{"compound": "ReGa4", "space_group": "Im-3m", "method": "linear response in PBEsol", "electron-phonon coupling constant λ": 0.70}